Calculated properties

| crystal | space group | theory | result |
|---|---|---|---|
| MgZrSe2 | No. 194 | vdW-DF2 | conventional cell volume (8 atoms) 178.9 Å³ |
| NbVN2 | No. 25 | PET-OMAD-S (machine-learned potential) | conventional cell volume (Z = 1) 38.26 Å³ |
| TaTi3C4 | No. 12 | GFN1-xTB (tight binding) | conventional cell volume (16 atoms) 149.9 Å³; volume per atom 9.372 Å³ |
| SrMn2Co2AlGe2Si | P4mm | r2SCAN meta-GGA | conventional cell volume 141.3 Å³; number of atoms in the cell 9; volume per atom 15.70 Å³ |